First-principles data

crystal & symmetry & theory & result \\
\hline
Sr6CaHf(BO3)6 & No. 148 & r²SCAN & mean linear thermal expansion at 300 K 15.9 ppm/K; fully quasi harmonic thermal expansion at 300 K 18.1 ppm/K; mean Gruneisen parameter at 300 K 1.36; thermal pressure at 300 K 3.0 MPa/K; zero point swelling 0.92 % of volume; volume at 300 K 12.95 Å³/atom \\
L12 MnNi3 & Pm-3m & r²SCAN & mean linear thermal expansion at 300 K 11.3 ppm/K; mean linear thermal expansion from 300 to 1000 K 12.1 ppm/K; fully quasi harmonic thermal expansion at 300 K 12.0 ppm/K; electrons part of thermal expansion 0.1 ppm/K; mean Gruneisen parameter at 300 K 1.82; thermal pressure at 300 K 6.2 MPa/K \\
BaRh2P2 & No. 139 & r²SCAN & mean linear thermal expansion at 300 K 13.3 ppm/K; fully quasi harmonic thermal expansion at 300 K 14.9 ppm/K; mean Gruneisen parameter at 300 K 1.78; thermal pressure at 300 K 3.5 MPa/K; zero point swelling 0.47 % of volume \\
CrB-type vanadium monoboride & - & r²SCAN & mean linear thermal expansion at 300 K 5.2 ppm/K; mean linear thermal expansion from 300 to 1000 K 6.9 ppm/K; fully quasi harmonic thermal expansion at 300 K 5.3 ppm/K; electrons part of thermal expansion 0.1 ppm/K; mean Gruneisen parameter at 300 K 1.41; thermal pressure at 300 K 4.3 MPa/K \\
BiSiSe3 & No. 148 & r²SCAN+rVV10 & mean linear thermal expansion at 300 K 12.2 ppm/K; fully quasi harmonic thermal expansion at 300 K 13.6 ppm/K; mean Gruneisen parameter at 300 K 0.59; thermal pressure at 300 K 0.83 MPa/K; zero point swelling 0.29 % of volume; volume at 300 K 27.72 Å³/atom \\